Calculated properties

According to PET-MAD, harmonic, on a structure that the potential relaxed and DFT didn't, PtGa2SiS6 (P-1) has a ratio of the lowest phonon gap's upper edge to its lower (1 if there is no gap) by a learned potential of 1.05, a zero-point energy by a learned potential of 46.0 meV per atom and a vibrational entropy at 298 K by a learned potential of 268 J/(mol K).

At the a learned potential, harmonic, on a structure that the potential relaxed and DFT didn't level, CsMnVO4 (R-3) shows a ratio of the lowest phonon gap's upper edge to its lower (1 if there is no gap) by a learned potential of 1.02, a zero-point energy by a learned potential of 61.6 meV per atom and a vibrational entropy at 298 K by a learned potential of 169.4 J/(mol K).

At the a learned potential, harmonic, on a structure that the potential relaxed and DFT didn't level, Sc3TaN4 (P63/mmc) shows a ratio of the lowest phonon gap's upper edge to its lower (1 if there is no gap) by a learned potential of 1, a zero-point energy by a learned potential of 76.0 meV per atom and a vibrational entropy at 298 K by a learned potential of 116.0 J/(mol K).

At the a learned potential, harmonic, on a structure that the potential relaxed and DFT didn't level, V2Mo2C3 (C2/m) shows a ratio of the lowest phonon gap's upper edge to its lower (1 if there is no gap) by a learned potential of 1.81, a zero-point energy by a learned potential of 76.0 meV per atom and a vibrational entropy at 298 K by a learned potential of 114.8 J/(mol K).

At the a learned potential, harmonic, on a structure that the potential relaxed and DFT didn't level, Ba24MnZr5O36 (P-3) shows a ratio of the lowest phonon gap's upper edge to its lower (1 if there is no gap) by a learned potential of 1.03, a zero-point energy by a learned potential of 44.8 meV per atom and a vibrational entropy at 298 K by a learned potential of 1861 J/(mol K).

According to PET-MAD, harmonic, on a structure that the potential relaxed and DFT didn't, Y3InN4 (R-3m) has a ratio of the lowest phonon gap's upper edge to its lower (1 if there is no gap) by a learned potential of 1, a zero-point energy by a learned potential of 53.2 meV per atom and a vibrational entropy at 298 K by a learned potential of 180.0 J/(mol K).

At the a learned potential, harmonic, on a structure that the potential relaxed and DFT didn't level, Ta3WOsB2 (Amm2) shows a ratio of the lowest phonon gap's upper edge to its lower (1 if there is no gap) by a learned potential of 2.18, a zero-point energy by a learned potential of 51.9 meV per atom and a vibrational entropy at 298 K by a learned potential of 179.9 J/(mol K).

At the PET-MAD, harmonic, on a structure that the potential relaxed and DFT didn't level, Sr5P2O2 (Pbam) shows a ratio of the lowest phonon gap's upper edge to its lower (1 if there is no gap) by a learned potential of 1.17, a zero-point energy by a learned potential of 33.6 meV per atom and a vibrational entropy at 298 K by a learned potential of 306.0 J/(mol K).

According to PET-MAD, harmonic, on a structure that the potential relaxed and DFT didn't, Bi2Cu2Se5 (R-3m) has a ratio of the lowest phonon gap's upper edge to its lower (1 if there is no gap) by a learned potential of 1.11, a zero-point energy by a learned potential of 21.9 meV per atom and a vibrational entropy at 298 K by a learned potential of 383.4 J/(mol K).

According to a learned potential, harmonic, on a structure that the potential relaxed and DFT didn't, ZrNb2C2 (R-3m) has a ratio of the lowest phonon gap's upper edge to its lower (1 if there is no gap) by a learned potential of 1.7, a zero-point energy by a learned potential of 67.4 meV per atom and a vibrational entropy at 298 K by a learned potential of 92.0 J/(mol K).

According to PET-MAD, harmonic, on a structure that the potential relaxed and DFT didn't, Mg3B2N4 (Ccce) has a ratio of the lowest phonon gap's upper edge to its lower (1 if there is no gap) by a learned potential of 1.11, a zero-point energy by a learned potential of 97.4 meV per atom and a vibrational entropy at 298 K by a learned potential of 133.2 J/(mol K).

At the a learned potential, harmonic, on a structure that the potential relaxed and DFT didn't level, Rb11Ag3O5 (R3m) shows a ratio of the lowest phonon gap's upper edge to its lower (1 if there is no gap) by a learned potential of 1, a zero-point energy by a learned potential of 21.9 meV per atom and a vibrational entropy at 298 K by a learned potential of 840 J/(mol K).